Simulation summary

| compound | symmetry | method | net moment [μB/atom] |
|---|---|---|---|
| Cs3SrV2F9 | P-3m1 | r2SCAN+U | 0.00 |